Ba4Zn3Ga5 (space group P-6m2, no. 187) by DFT (r2SCAN) → per-atom electron population of the occupied Ga(4p) states 3.0, occupied Ga 4p band center relative to the Fermi level -1.63 eV
Sc8Ru2In (space group Imm2, no. 44) by DFT (r2SCAN) → per-atom electron population of the occupied In(5p) states 3.0, occupied In 5p band center relative to the Fermi level -2.13 eV
Ca2ZrSi4O12 (space group P21/m, no. 11) by DFT (r2SCAN) → per-atom electron population of the occupied Zr(4d) states 1.7, occupied Zr 4d band center relative to the valence band maximum -3.31 eV, per-atom electron population of the occupied Si(3p) states 0.9, occupied Si 3p band center relative to the valence band maximum -4.23 eV, per-atom electron population of the occupied O(2p) states 5.2, occupied O 2p band center relative to the valence band maximum -2.43 eV
Te2O3F2 (space group P-1, no. 2) by r2SCAN+rVV10 → per-atom electron population of the occupied F(2p) states 5.6, occupied F 2p band center relative to the valence band maximum -3.76 eV
La3Pd2Au3 (space group Cmcm, no. 63) by DFT (r2SCAN) → per-atom electron population of the occupied La(5d) states 2.1, occupied La 5d band center relative to the Fermi level -2.56 eV, per-atom electron population of the occupied La(4f) states 0.2, occupied La 4f band center relative to the Fermi level -2.52 eV, per-atom electron population of the occupied Pd(4d) states 9.3, occupied Pd 4d band center relative to the Fermi level -3.08 eV
Ba2Pd6SnB (space group R-3m, no. 166) by DFT (r2SCAN) → per-atom electron population of the occupied Sn(5p) states 3.1, occupied Sn 5p band center relative to the Fermi level -2.75 eV, per-atom electron population of the occupied B(2p) states 2.5, occupied B 2p band center relative to the Fermi level -4.06 eV
Ti2Sn3O10 (space group Cmm2, no. 35) by DFT (r2SCAN) → per-atom electron population of the occupied O(2p) states 5.0, occupied O 2p band center relative to the valence band maximum -2.65 eV
Ni5Cu2Zn (space group I4/mmm, no. 139) by DFT (r2SCAN) → per-atom electron population of the occupied Ni(3d) states 8.9, occupied Ni 3d band center relative to the Fermi level -1.80 eV, per-atom electron population of the occupied Cu(3d) states 9.7, occupied Cu 3d band center relative to the Fermi level -2.98 eV, per-atom electron population of the occupied Zn(3d) states 10, occupied Zn 3d band center relative to the Fermi level -7.30 eV